DFT results

Sc6RhAl5 (space group Cmmm) / DFT (r2SCAN) / mean Sc Bader volume 12.0 Å3 / mean Rh Bader volume 28.3 Å3 / mean Al Bader volume 25.0 Å3